Calculated properties

Compound; Symmetry; Theory; Result
Mo1 S2 Se2 W1; P2/m, no. 10; rVV10; unit cell volume (12 atoms) 239.4 Å³
F4 Li1 Np1; C2/c, no. 15; r2SCAN+U; "unit cell volume 323.0 Å³; number of atoms in the cell 24"
Cd2 H2 Pd1 Rh1; P4/mmm, no. 123; DFT-r2SCAN; unit cell volume (Z = 1) 74.88 Å³
Ga1 Ni1 Sc1; P6̄2m, no. 189; DFT-r2SCAN; "unit cell volume 138.8 Å³; number of atoms in the cell 9"
Ca2AsCl; P4/mmm; vdW-DF2; "unit cell volume 109.4 Å³; number of formula units Z 1"
Fe3S8; R-3; DFT-r2SCAN; "unit cell volume (hexagonal axes) 495.3 Å³; number of formula units Z 3"
Ni3 Ti1 Zn2; P3̄m1, no. 164; DFT-r2SCAN; unit cell volume (12 atoms) 144.7 Å³
H3 Li1 Mg1; R3c, no. 161; DFT-r2SCAN; "unit cell volume (hexagonal axes) 279.9 Å³; number of atoms in the cell 30; volume per atom 9.330 Å³"
La1 Ru1; Pm3̄m, no. 221; DFT-PBE; unit cell volume (Z = 1) 45.18 Å³
N4 Nb1 Ti3; R3̄m, no. 166; PET-OMat-S (machine-learned potential); "unit cell volume (hexagonal axes) 239.1 Å³; number of atoms in the cell 24"
Ge1 Mg6 O8; Fm3̄m, no. 225; DFT-r2SCAN; "unit cell volume 589.8 Å³; number of formula units Z 4"
Co8 Ni1 Pt1 Rh1; Cm, no. 8; DFT-r2SCAN; "unit cell volume 255.4 Å³; number of formula units Z 2"